At the r²SCAN level, YPt8 [I4/mmm] shows an E_form of -0.44 eV/atom. According to r²SCAN, Ca3AuZn8 [R3m] has an E_form of -0.27 eV/atom. According to rSCAN, In2Ga3P4As [R3m] (remark: doubtful: it includes the strain energy of another functional's geometry) has an E_form of -0.41 eV/atom. According to r2SCAN+rVV10, C12H7N2O7Pr [Cc] has an E_form of -0.74 eV/atom.